Calculated properties

DFT-r2SCAN predicts that HoRh2H2 (holmium rhodium hydride) (P6/mmm) (remark: 4f moments left out) has a net moment of 0.00 μB per formula unit.

DFT-r2SCAN predicts that RbAg2HS2 (I4mm) has a net moment of 0.00 μB per formula unit.

DFT-r2SCAN predicts that Ag2MgSiSe2S2 (C2) has a net moment of 0.00 μB per formula unit.

DFT-r2SCAN predicts that BaPbBi4NiTiSi12O36 (P312) has a net moment of 0.00 μB per formula unit.

PBEsol+U gives CuNb2O6 (copper niobium oxide) (P-1) (remark: not the ground state) a net moment of 1.00 μB per formula unit.

DFT-r2SCAN predicts that intermetallic MnAu4Ga (P-1) has a net moment of 0.00 μB per formula unit.

DFT (LDA) predicts that RhCo5 (C2/m) has a net moment of 8.07 μB per formula unit.

DFT-PBE predicts that Mn21Al2B6 (manganese aluminum boride) (Fm-3m) (remark: another spin order may be lower) has a net moment of 21.26 μB per formula unit.

r2SCAN0 predicts that LiFePO4 (Pnma) (remark: in its own antiferromagnetic order) has a net moment of 0.00 μB per formula unit.

r2SCAN-L gives Hf2V2CN3 (P4/mmm) (remark: doubtful; another spin order may be lower) a net moment of 3.00 μB per formula unit.

DFT-PBE gives Sm2Zn6Ge3 (samarium zinc germanide) (P-62m) (remark: 4f moments left out) a net moment of 0.00 μB per formula unit.

DFT-r2SCAN gives intermetallic VPd3Au2 (C2/m) a net moment of 0.00 μB per formula unit.

r2SCAN+rVV10 gives AlGeP (Imm2) a net moment of 0.00 μB per formula unit.

DFT-HSE06 gives Sc5FeSe6 (scandium iron selenide) (P-31m) (remark: not the ground state) a net moment of 2.32 μB per formula unit.

DFT-r2SCAN predicts that Al2WN3 (I4/mmm) has a net moment of 0.00 μB per formula unit.

DFT-PBEsol gives LiLaVAs2 (lithium lanthanum vanadium arsenide) (Pmmm) (remark: another spin order may be lower) a net moment of 2.10 μB per formula unit.

DFT-PBE predicts that LiMnO2 (lithium manganese oxide) (P-1) has a net moment of 0.00 μB per formula unit.

DFT (LDA) gives MnGaAl2 (I4/mmm) (remark: other calculations of this phase find no net moment) a net moment of 1.85 μB per formula unit.

DFT-r2SCAN gives MgTi2Au3 (P4/mmm) (remark: doubtful; another spin order may be lower) a net moment of 2.21 μB per formula unit.

DFT-r2SCAN predicts that AcRu2Ge2 (I4/mmm) has a net moment of 0.00 μB per formula unit.

DFT-r2SCAN predicts that LaCoH6 (lanthanum cobalt hydride) (R-3m) has a net moment of 0.00 μB per formula unit.

DFT-r2SCAN predicts that Ca2Al2O5 (Ima2) has a net moment of 0.00 μB per formula unit.

r2SCAN-L predicts that Li3OsO4 (lithium osmium oxide) (C2/m) (remark: not the ground state) has a net moment of 2.28 μB per formula unit.

DFT-r2SCAN gives RuO2F2 (Fdd2) a net moment of 0.00 μB per formula unit.